Simulation summary

Calculations on NaLaZr2O6 (space group P4/mmm) with r2SCAN yield a conventional cell volume (Z = 1) of 139.3 Å³. With MACE-MPA-0 (machine-learned potential), we obtain for MgCd4S2Te3 (space group R3m) a conventional cell volume (hexagonal axes) of 959.9 Å³ and a number of formula units Z of 3. With r2SCAN, we obtain for LiPdTl2 (space group P4/mmm) a conventional cell volume of 79.12 Å³ and a number of atoms in the cell of 4. With rVV10, we obtain for zirconium ditelluride (space group R-3m) a conventional cell volume (hexagonal axes, Z = 3) of 291.5 Å³. Calculations on VWP2 (space group P-3m1) with r2SCAN+SOC yield a conventional cell volume (Z = 1) of 55.19 Å³ and a volume per atom of 13.80 Å³. Calculations on Cs4KRb3Te4 (space group P-43m) with r2SCAN yield a conventional cell volume of 668.0 Å³ and a number of formula units Z of 1. Calculations on Ba2TiSnO6 (space group P4/mmm) with SevenNet-0 (machine-learned potential) yield a conventional cell volume of 138.9 Å³ and a number of formula units Z of 1. Calculations on PtCo3 (space group Fmmm) with PBEsol yield a conventional cell volume (16 atoms) of 187.5 Å³. With r2SCAN, we obtain for Sr2Ir4InGa3 (space group P-4m2) a conventional cell volume (10 atoms) of 197.8 Å³ and a volume per atom of 19.78 Å³. Calculations on mercury(II) iodate (space group P2_1/c) with r2SCAN+rVV10 yield a conventional cell volume of 274.1 Å³ and a number of formula units Z of 2. Calculations on B2 rhodium aluminide (space group Pm-3m) with PBEsol yield a conventional cell volume (Z = 1) of 26.27 Å³. Calculations on CdZn3S4 (space group Pm) with PBEsol yield a conventional cell volume of 164.3 Å³ and a number of formula units Z of 1.